| compound | symmetry | theory | remark | result |
|---|---|---|---|---|
| orthorhombic CrPd4Ag | Pmmm | DFT (r2SCAN) | - | formation energy relative to the convex hull 32 meV/atom; cohesive energy 3.89 eV atom⁻¹; DOS at EF 0.95 per eV per atom; bare Sommerfeld coefficient 13.50 mJ/(mol K²); volumetric mass density 10.69 g/cc |
| amorphous In0.53Al0.3Ga0.11Si0.06O1.53 | - | r²SCAN+rVV10 | a learned potential made the glass | vibrational entropy at 300 K 2.29 k_B per atom; zero-point energy per atom 73.3 meV/atom |
| ZnSnO2 | C2/m | DFT (r2SCAN) | - | S_vib(50 K) 14.0 J/(mol K); S_vib(100 K) 36.8 J/(mol K); S_vib(200 K) 76.4 J/(mol K); S_vib(298 K) 107.6 J/(mol K); S_vib(600 K) 170.8 J/(mol K); S_vib(1000 K) 220.0 J/(mol K) |
| tetragonal Hf5Os4Co | P4/mmm | PBEsol+DMFT | - | γ 9.95 mJ/(mol K²) |
| tetragonal BaSr2Ca9 | P4/mmm | DFT (r2SCAN) | - | formation energy relative to the convex hull 28 meV/atom; cohesive energy 2.01 eV atom⁻¹; DOS at EF 1.02 per eV per atom; bare Sommerfeld coefficient 28.9 mJ/(mol K²); volumetric mass density 1.98 g/cc |
| orthorhombic Ca3Zn8 | Immm | DFT (r2SCAN) | - | formation energy relative to the convex hull 30 meV/atom; cohesive energy 1.91 eV atom⁻¹; DOS at EF 0.51 per eV per atom; bare Sommerfeld coefficient 13.2 mJ/(mol K²); volumetric mass density 4.79 g/cc |
| tetragonal Zr4NiSi | I422 | DFT (r2SCAN) | - | formation energy relative to the convex hull 42 meV/atom; cohesive energy 5.87 eV atom⁻¹; DOS at EF 0.98 per eV per atom; bare Sommerfeld coefficient 13.80 mJ/(mol K²); volumetric mass density 6.61 g/cc |
| NbO | Pm-3m | DFT (r2SCAN) | - | specific heat (300 K) 0.376 J/(g K); electronic specific heat Cel 0.4 J/(mol K) |
| tetragonal Ru2AlSn | P4/mmm | DFT (r2SCAN) | - | average linear thermal expansion coefficient at room temperature 8.800 ppm/K; Grüneisen parameter at room temperature 2.187; heat capacity at constant pressure (300 K) 94.88 J/(mol K); entropy at 298.15 K 116.40 J/(mol K) |
| Y12Co6Ga | Im-3 | PBEsol+DMFT at 600 K with a fixed double counting | - | spectral weight on magnetic ions normalised to the total at the poorer edge of the DMFT energy gap, assigned 0 if there is no gap or a broad band sets it 0.00 %; electronic heat capacity coefficient by DMFT 42.2 mJ/(mol K²) |
| monoclinic SnN2Te2 | C2/m | r²SCAN+rVV10 | - | formation energy relative to the convex hull 60 meV/atom; cohesive energy 3.69 eV atom⁻¹; DOS at EF 0.24 per eV per atom; bare Sommerfeld coefficient 2.80 mJ/(mol K²); volumetric mass density 4.44 g/cc; SOC-corrected formation energy -0.079 eV atom⁻¹ |
| A15 V3Sn | - | PBEsol+DMFT | - | γ 20.388 mJ/(mol K²) |